PBEsol run on In2O3: In2O3 with 3 O and 1 H added, in charge state −1, structure f15e6e finished: E − E_initial = -0.29 eV
PBEsol run on SiO2: α-quartz with 1 F and 2 H added, in charge state −1, structure 91716b finished: E − E_initial = -1.70 eV